Crystal  Symmetry  Method  Site moments (Am) [μB]
Ce4AmN5  I4/mmm, No. 139  DFT (r2SCAN)  5.72